HSE06 run on orthorhombic ordered Sn0.1Ge0.2Si0.7 (space group No. 44) finished: theoretical largest gap near E_F = 0.666 eV, theoretical E_LUMO − E_HOMO = 0.666 eV